Simulation summary

| Formula | Symmetry | Theory | Result |
|---|---|---|---|
| YbSiN2 | I-42d, no. 122 | r²SCAN | unit cell volume (16 atoms) 192.3 Å³ |
| RuPdGe2 | P2_1, no. 4 | MACE-MPA-0 (machine-learned potential) | cell volume V (8 atoms) 119.2 Å³; volume per atom 14.90 Å³ |
| CoTeO4 | P2/m | r²SCAN+U+rVV10 | unit cell volume 72.00 Å³; number of atoms in the cell 6 |
| ZrCrN2 | P-6m2, no. 187 | SevenNet-0 (machine-learned potential) | cell volume V 42.86 Å³; number of formula units Z 1 |
| Cu3Ni3Se5S | P3m1 | r²SCAN | unit-cell volume 215.9 Å³; number of atoms in the cell 12; volume per atom 17.99 Å³ |
| Se | R-3, no. 148 | r²SCAN+rVV10 | cell volume (hexagonal axes) 489.2 Å³; number of atoms in the cell 18 |
| GaAl2As2Bi | I-4m2 | GGA-PBEsol | unit cell volume (12 atoms) 306.8 Å³ |
| CsRb3S2 | P-4m2, no. 115 | HSE | volume of the conventional unit cell 245.8 Å³; number of atoms in the cell 6 |
| Au3Ga | R3, no. 146 | GGA-PBEsol | volume of the conventional unit cell (hexagonal axes, 60 atoms) 1019 Å³ |
| Sb8Se5STe6 | Cm, no. 8 | MACE-MPA-0+D3(BJ) (machine-learned potential) | volume of the conventional unit cell 1139 Å³; number of atoms in the cell 40; volume per atom 28.48 Å³ |
| Ba4Tl3InAs4 | Cm, no. 8 | optPBE-vdW | unit cell volume 841.6 Å³; number of atoms in the cell 24 |
| PbReO4I | P3m1, no. 156 | r²SCAN+rVV10 | volume of the unit cell 134.3 Å³; number of atoms in the cell 7 |
| NbAs | P63/mmc | GGA-PBEsol | conventional cell volume 69.52 Å³; number of atoms in the cell 4 |
| Sn2SSe | R-3m, no. 166 | DFT-LDA | unit cell volume (hexagonal axes) 292.3 Å³; number of atoms in the cell 12; volume per atom 24.36 Å³ |
| NaMnSe2 | I-4m2 | GGA-PBEsol | cell volume (Z = 2) 180.7 Å³; volume per atom 22.58 Å³ |
| alpha-V2O5 | Pmmn, no. 59 | GGA-PBEsol | volume of the conventional unit cell (14 atoms) 175.1 Å³ |